First-principles data

Within DFT-r2SCAN, orthorhombic Ho3Os in Pnma, orthorhombic is found to have a unit cell volume (Z = 4) of 412.5 Å³ and a volume per atom of 25.78 Å³. Within DFT-PBEsol, tetragonal InSbS4 in I-4, tetragonal is found to have a unit cell volume (12 atoms) of 326.9 Å³. triclinic TaNb2WO8 in P-1, triclinic was studied in DFT-PBEsol, where its conventional cell volume equals 137.7 Å³ and its number of formula units Z equals 1. tetragonal ScPt4 in P4/m, tetragonal was studied in DFT-r2SCAN, where its unit-cell volume (Z = 4) equals 313.8 Å³. Within DFT (LDA), orthorhombic Pb3ZrTi2O9 in Cmmm, orthorhombic is found to have a volume of the conventional unit cell (Z = 2) of 377.3 Å³. Within WC, rhombohedral NaScSeTe in R3m, rhombohedral is found to have a unit cell volume (hexagonal axes, Z = 3) of 302.3 Å³. orthorhombic BeSnN2 in Pna2_1, orthorhombic was studied in r2SCAN+rVV10, where its unit cell volume equals 173.9 Å³ and its number of formula units Z equals 4. orthorhombic RuGa2 in Fddd, orthorhombic was studied in MACE-MPA-0 (a learned potential that was trained on PBE), at its own relaxed structure and not DFT's, where its unit-cell volume equals 346.1 Å³ and its number of atoms in the cell equals 24. monoclinic In8P5Sb3 in Pm, monoclinic was studied in DFT-PBEsol, where its cell volume equals 456.4 Å³ and its number of atoms in the cell equals 16. BaNd2CuO5 in P4/mbm was studied in HSEsol, where its conventional cell volume (Z = 2) equals 254.5 Å³. hexagonal YMn6AlGe5 in P-6m2, hexagonal was studied in DFT-r2SCAN, where its conventional cell volume (Z = 1) equals 197.3 Å³. trigonal Y2CBr2 in P-3m1, trigonal was studied in r2SCAN+D4, where its conventional cell volume (5 atoms) equals 119.9 Å³. Within GFN1-xTB (tight binding), zinc-blende AlP in F-43m is found to have a cell volume V of 172.0 Å³ and a number of formula units Z of 4. Within DFT-PBEsol, rhombohedral C4Si in R-3m, rhombohedral is found to have a volume of the conventional unit cell (hexagonal axes) of 225.8 Å³ and a number of formula units Z of 6. Within DFT (LDA), Cr3Si-type triniobium aluminide is found to have a unit cell volume of 133.1 Å³ and a number of atoms in the cell of 8. Within HSE12s, Sc2Co3Si in P63/mmc is found to have a unit cell volume (Z = 2) of 158.5 Å³.